Simulation summary

monoclinic KCaCuH4 (space group P2_1/m) / r2SCAN / potassium electric field gradient (Vzz): -1.66 ×10²¹ V/m² / electric field gradient asymmetry η at the potassium nucleus: 0.92 / abs(CQ) for K: 2.42 MHz / highest pure quadrupole resonance frequency of potassium: 1.37 MHz / calcium electric field gradient (Vzz): -1.24 ×10²¹ V/m² / electric field gradient asymmetry η at the calcium nucleus: 0.12
tetragonal CaZnGe2N4 (space group I-4) / r2SCAN / elastic stiffness C16: -0.2 GPa
monoclinic Sn2Ge3S2Te3 (space group Cm), -0.5% uniaxial strain along [100] / HSE06 / V/N: 26.8 Å^3/atom
Rb2Pd(NO2)2Cl2 (space group Cmce) / r2SCAN / elastic stiffness C11: 47.5 GPa / elastic stiffness C12: 8.7 GPa / elastic stiffness C13: 10.0 GPa / elastic stiffness C22: 27.2 GPa / elastic stiffness C23: 10.6 GPa / elastic stiffness C33: 19.7 GPa
orthorhombic silver aluminate (AgAlO2) (space group Pna2_1), (110) surface, outermost layer Ag, subsurface Ag and O, from the bulk band edges / HSE06 / surface IP: 6.23 eV
orthorhombic RbCeTeCl2 (space group Cmcm) / r²SCAN+rVV10 / electron DOS effective mass: 1.5 m_e / conduction-band effective DOS at 300 K: 4.5e+19 per cm³ / gap to the next-higher conduction band in the same spin channel: 0.60 eV / hole density-of-states effective mass: 26 m_e / effective density of states in the valence band at 300 K: 3.3e+21 per cm³ / separation of the two highest valence bands in the VBM spin channel: 1.16 eV
monoclinic SnNb2Te4 (space group P2_1/c) / r²SCAN+rVV10 / V/N: 28.0 Å^3/atom
orthorhombic Rb2Be2Si2O7 (space group Pnn2) / r2SCAN / electron DOS effective mass: 0.50 m_e / conduction-band effective DOS at 300 K: 8.9e+18 per cm³ / energy separation between the two lowest conduction bands: 1.45 eV / effective mass (holes): 4.0 m_e / hole density-of-states effective mass: 3.8 m_e / effective density of states in the valence band at 300 K: 1.9e+20 per cm³
monoclinic Cu2CdGeSe2S2 (space group C2), v(Se), in the growth that favours it most / r²SCAN with HSE06 band edges (remark: further charges may be stable) / formation energy for EF in the middle of the band gap: 1.51 eV
Ti2MnFe3 (space group P63/mmc) / r²SCAN+DMFT at 600 K with a fixed double counting / relative DMFT spectral weight of the magnetic ions at the poorer gap edge (taken as 0 for no gap or a gap set by a wide band): 0.00 %
KCo2Se3 (space group P21/m) / r2SCAN / mean atoms-in-molecules (AIM) charge on K: 0.81 e / mean atoms-in-molecules (AIM) charge on Co: 0.61 e / mean atoms-in-molecules (AIM) charge on Se: -0.68 e
CaZnGa6 (space group P4/mmm) / PET-OMat-S (machine-learned potential) / c11: 45.71 GPa / c12: 46.81 GPa / c13: 36.02 GPa / c33: 67.14 GPa / c44: 8.36 GPa